Simulation summary

DFT-r2SCAN predicts that tetragonal Zn9Pd2La in #141 has a formation energy of -0.42 eV/atom. DFT-HSE06 predicts that tetragonal LaSr in #129 (remark: doubtful: it includes the strain energy of another functional's geometry) has a formation energy of 0.10 eV/atom. DFT-r2SCAN gives monoclinic Nb2TiZnO8 in #8 a formation energy of -2.78 eV/atom. DFT-r2SCAN predicts that cubic calcium nitride hydride in #227 has a formation energy of -0.94 eV/atom. mBEEF predicts that SnSi6C3 in R3m (remark: doubtful: it includes the strain energy of another functional's geometry) has a formation energy of 0.23 eV/atom. r2SCAN+rVV10 predicts that monoclinic MnSbO2At in #11 has a formation energy of -1.28 eV/atom. r2SCAN+rVV10 predicts that monoclinic CoAsS4 in #12 has a formation energy of -0.36 eV/atom. PET-OMat-S (machine-learned potential) predicts that rhombohedral rhenium triboride in #166 has a formation energy of -0.06 eV/atom.